r²SCAN with HSE06 band edges gives an O atom occupying a S lattice site in SnS₂ (tin disulfide) (Fd3̄m, no. 227) a no. of unpaired electrons for defect charge +2 of 0.00, a no. of unpaired electrons for defect charge +1 of 1 and a no. of unpaired electrons for defect charge 0 of 0.00.
r²SCAN with HSE06 band edges gives a Zr atom occupying a La lattice site in LaYZn₂As₂O₂ (P4mm, no. 99) a no. of unpaired electrons for defect charge +1 of 0.00 and a no. of unpaired electrons for defect charge 0 of 1.
r²SCAN with HSE06 band edges predicts that a vacancy on the O sublattice in double perovskite Sr₂NdTaO₆ (Wyck. 4e, frac. coords [0.18, 0.04, 0.27]) (remark: further charges may be stable) has a no. of unpaired electrons for defect charge +2 of 0.00, a no. of unpaired electrons for defect charge +1 of 1 and a no. of unpaired electrons for defect charge 0 of 0.00.
r²SCAN with HSE06 band edges predicts that a vacancy on the Sn sublattice in MgAgAs-type ScAuSn has a no. of unpaired electrons for defect charge -1 of 3.
r²SCAN with HSE06 band edges gives a P atom occupying a Si lattice site in Cu₂CdSiSe₂S₂ (C2, no. 5) a no. of unpaired electrons for defect charge +1 of 0.00, a no. of unpaired electrons for defect charge 0 of 1 and a no. of unpaired electrons for defect charge -1 of 0.00.
r²SCAN with HSE06 band edges predicts that F on O's site in ZnPt3O6 (Cmmm) (site 4j at 0 0.15 0.5) (remark: further charges may be stable) has a no. of unpaired electrons for defect charge +1 of 0.00 and a no. of unpaired electrons for defect charge 0 of 1.
r²SCAN with HSE06 band edges gives F on O's site in Sn(SeO3)2 (P21/c) (site 4e at 0.28 0.16 0.2) a no. of unpaired electrons for defect charge +1 of 0.00, a no. of unpaired electrons for defect charge 0 of 1 and a no. of unpaired electrons for defect charge -1 of 0.00.
r²SCAN with HSE06 band edges gives an As atom occupying a Ge lattice site in alpha-PbO2-type germanium dioxide (Pbcn, no. 60) (remark: further charges may be stable) a no. of unpaired electrons for defect charge +1 of 0.00 and a no. of unpaired electrons for defect charge 0 of 1.
r²SCAN with HSE06 band edges gives a Li atom occupying a Ca lattice site in CaZnO₂ (Pna2₁, no. 33) (remark: further charges may be stable) a no. of unpaired electrons for defect charge 0 of 1 and a no. of unpaired electrons for defect charge -1 of 0.00.
r²SCAN with HSE06 band edges predicts that Si vacancy in SiP2O7 (P63/m) has a no. of unpaired electrons for defect charge -4 of 0.00.
r²SCAN with HSE06 band edges gives a vacancy on the Ba sublattice in palmierite-type barium phosphate (Wyckoff site 6c, atomic coordinates 0, 0, 0.21) a no. of unpaired electrons for defect charge -1 of 1 and a no. of unpaired electrons for defect charge -2 of 0.00.
r²SCAN with HSE06 band edges gives a vacancy on the Ca sublattice in CaMg₂N₂ (calcium magnesium nitride) (P3̄m1, no. 164) (remark: further charges may be stable) a no. of unpaired electrons for defect charge -1 of 1 and a no. of unpaired electrons for defect charge -2 of 0.00.
r²SCAN with HSE06 band edges gives a N atom occupying an O lattice site in BaZrO₃ (barium zirconate) (R3̄c, no. 167) (remark: further charges may be stable) a no. of unpaired electrons for defect charge +3 of 2, a no. of unpaired electrons for defect charge +2 of 1, a no. of unpaired electrons for defect charge 0 of 1 and a no. of unpaired electrons for defect charge -1 of 0.00.
r²SCAN with HSE06 band edges gives a W atom occupying a Sb lattice site in double perovskite Ba₂ScSbO₆ a no. of unpaired electrons for defect charge +1 of 0.00, a no. of unpaired electrons for defect charge 0 of 1, a no. of unpaired electrons for defect charge -1 of 2 and a no. of unpaired electrons for defect charge -2 of 3.
r²SCAN+rVV10 with HSE06 band edges gives interstitial Sn in SnPO₃F (tin(II) monofluorophosphate) (P2₁/c, no. 14) a no. of unpaired electrons for defect charge +4 of 0.00, a no. of unpaired electrons for defect charge +2 of 0.00, a no. of unpaired electrons for defect charge 0 of 0.00, a no. of unpaired electrons for defect charge -1 of 1 and a no. of unpaired electrons for defect charge -2 of 0.00.
r²SCAN+rVV10 with HSE06 band edges gives Cr on Sn's site in Ag2BeSnSe4 (I-42m) (remark: further charges may be stable) a no. of unpaired electrons for defect charge 0 of 2 and a no. of unpaired electrons for defect charge -1 of 3.
r²SCAN with HSE06 band edges predicts that a vacancy on the Nb sublattice in Ba₂LaNbO₆ (C2/m, no. 12) has a no. of unpaired electrons for defect charge -5 of 0.00.
r²SCAN with HSE06 band edges gives N vacancy in wurtzite GaN (P63mc) (remark: further charges may be stable) a no. of unpaired electrons for defect charge +3 of 0.00, a no. of unpaired electrons for defect charge +1 of 0.00, a no. of unpaired electrons for defect charge 0 of 1 and a no. of unpaired electrons for defect charge -1 of 0.00.
r²SCAN with HSE06 band edges gives Se vacancy in Li2ZnSnSe4 (Pc) (site 2a at 0.87 0.35 0.75) (remark: further charges may be stable) a no. of unpaired electrons for defect charge +2 of 0.00, a no. of unpaired electrons for defect charge +1 of 1 and a no. of unpaired electrons for defect charge 0 of 0.00.
r²SCAN+rVV10 with HSE06 band edges predicts that a vanadium atom occupying a Zn lattice site in Cu₂ZnGeTe₃S (Cm, no. 8) has a no. of unpaired electrons for defect charge +1 of 2 and a no. of unpaired electrons for defect charge 0 of 3.
r²SCAN with HSE06 band edges predicts that Ni on Ga's site in rhombohedral LaGaO3 (R-3c) (remark: further charges may be stable) has a no. of unpaired electrons for defect charge +3 of 0.00, a no. of unpaired electrons for defect charge +1 of 0.00, a no. of unpaired electrons for defect charge 0 of 1, a no. of unpaired electrons for defect charge -1 of 2 and a no. of unpaired electrons for defect charge -3 of 0.00.
r²SCAN with HSE06 band edges predicts that a Si atom occupying a B lattice site in Li₄Ca(BO₃)₂ (Pnnm, no. 58) has a no. of unpaired electrons for defect charge +1 of 0.00, a no. of unpaired electrons for defect charge 0 of 1 and a no. of unpaired electrons for defect charge -1 of 0.00.
r²SCAN with HSE06 band edges predicts that H in an interstitial position in BaPt₂S₃ (P4₁2₁2, no. 92) has a no. of unpaired electrons for defect charge +1 of 0.00, a no. of unpaired electrons for defect charge 0 of 1 and a no. of unpaired electrons for defect charge -1 of 0.00.
r²SCAN+rVV10 with HSE06 band edges predicts that a Co atom occupying a Sn lattice site in MgCdSn₂As₄ (I4̄, no. 82) (Wyck. 2d, x/a = 0, y/b = 0.5, z/c = 0.75) has a no. of unpaired electrons for defect charge +1 of 0.00, a no. of unpaired electrons for defect charge 0 of 1 and a no. of unpaired electrons for defect charge -2 of 3.
r²SCAN with HSE06 band edges predicts that a vacancy on the Sr sublattice in CaFe2O4-type strontium indate (remark: further charges may be stable) has a no. of unpaired electrons for defect charge +3 of 1, a no. of unpaired electrons for defect charge +2 of 0.00, a no. of unpaired electrons for defect charge 0 of 0.00, a no. of unpaired electrons for defect charge -1 of 1 and a no. of unpaired electrons for defect charge -2 of 0.00.
r²SCAN+rVV10 with HSE06 band edges gives interstitial Se in Cd₃BeSe₄ (P4̄3m, no. 215) a no. of unpaired electrons for defect charge +1 of 1, a no. of unpaired electrons for defect charge 0 of 0.00 and a no. of unpaired electrons for defect charge -2 of 0.00.
r²SCAN+rVV10 with HSE06 band edges predicts that a Li atom occupying a Ca lattice site in Ca₃AsCl₃ (Pm3̄m, no. 221) (remark: further charges may be stable) has a no. of unpaired electrons for defect charge 0 of 1 and a no. of unpaired electrons for defect charge -1 of 0.00.
r²SCAN with HSE06 band edges gives antisite S on the O sublattice in Sc₂O₂S (scandium oxysulfide) (P6₃/mmc, no. 194) a no. of unpaired electrons for defect charge +1 of 1 and a no. of unpaired electrons for defect charge 0 of 0.00.
r²SCAN with HSE06 band edges gives antisite Sr on the Bi sublattice in Sr₂Bi₂O₇ (Imma, no. 74) (Wyck. 4d, x/a = 0.25, y/b = 0.25, z/c = 0.75) (remark: further charges may be stable) a no. of unpaired electrons for defect charge 0 of 1, a no. of unpaired electrons for defect charge -1 of 0.00 and a no. of unpaired electrons for defect charge -3 of 0.00.
r²SCAN with HSE06 band edges predicts that an Al atom occupying a Hf lattice site in RbHfF₅ (Cmce, no. 64) has a no. of unpaired electrons for defect charge +2 of 1, a no. of unpaired electrons for defect charge 0 of 1 and a no. of unpaired electrons for defect charge -1 of 0.00.
r²SCAN with HSE06 band edges gives a Sb atom occupying a Ge lattice site in Be₂GeSiAs₄ (I4̄, no. 82) a no. of unpaired electrons for defect charge +1 of 0.00 and a no. of unpaired electrons for defect charge 0 of 1.
r²SCAN with HSE06 band edges gives a N atom occupying an O lattice site in InSiO₃ (P3̄1m, no. 162) a no. of unpaired electrons for defect charge 0 of 1 and a no. of unpaired electrons for defect charge -1 of 0.00.